First-principles data

- triclinic C12H17BrO2 [P-1]: r²SCAN+rVV10 field gradient Vzz (Br) 72.9 ×10²¹ V/m², field gradient's asymmetry (Br) 0.04, quadrupole coupling size (Br) 544 MHz, highest NQR line (Br) 272 MHz
- orthorhombic CaCu2O4 [Pmna], at a temperature of 300 K: DFT (r2SCAN) frequency below which heat is carried in 100 nm grains (50%) 96 cm-1, frequency below which heat is carried in 100 nm grains (90%) 259 cm-1
- orthorhombic vanadium monotelluride [Cmcm], +1.2% axial strain in the [100] direction: WC net moment 0.00 μB/atom
- tetragonal Y5Cu2Au [I4/mcm]: DFT (r2SCAN) plasma frequency 1.90 eV, rms Fermi velocity 1.82 ×10⁵ m/s, resistivity times mean free path 27.0 ×10⁻¹⁶ Ω m², lowest plasma frequency 1.52 eV, highest plasma frequency 2.06 eV, resistivity times mean free path along best axis 23.2 ×10⁻¹⁶ Ω m²
- monoclinic Hg2SICl [C2/m]: r²SCAN+rVV10 shifted to the HSE06 gap refractive index at 589 nm (at 29° from a) 2.40, refractive index at 589 nm (along b) 2.63, refractive index at 589 nm (at 49° from c) 2.65
- orthorhombic CsPbBr2Cl [Cmcm]: r²SCAN shifted to the HSE06 gap with spin–orbit coupling refractive index at 589 nm (along a) 2.14, refractive index at 589 nm (along b) 2.07, refractive index at 589 nm (along c) 2.06
- monoclinic Ca2ThNpN4 [P2/m]: DFT (r2SCAN) electron mass (at 9° from [10−1]) 0.39 m_e, electron mass (at 10° from [101]) 0.62 m_e, electron mass (along b) 0.70 m_e
- orthorhombic yttrium oxyfluoride [Pnma], vacant F site (VF): r²SCAN with HSE06 band edges (remark: further charges may be stable) unpaired electrons (charge +1) 0.00, unpaired electrons (charge 0) 1, unpaired electrons (charge -1) 0.00
- monoclinic Cd2Zn2Te3Se [C2]: HSEsol static permittivity 9.9
- monoclinic TlMgMnCl5 [C2/c]: r²SCAN+U+rVV10 energy above hull 62 meV/atom, density 3.66 g/cm³, formation energy with spin-orbit coupling -1.648 eV/atom
- GaSnSe [R-3m]: r²SCAN+rVV10 mean Bader charge (Ga) 0.76 e, mean Bader charge (Sn) -0.03 e, mean Bader charge (Se) -0.73 e
- BaAg2AlTe4 [I-42m]: r²SCAN+rVV10 mean interband ε2 from 800 to 2500 nm 5.7